Computed values

According to DD-RSH-CAM, TlSbO3 (P-31c) has a calculated band gap by DD-RSH-CAM of 4.04 eV.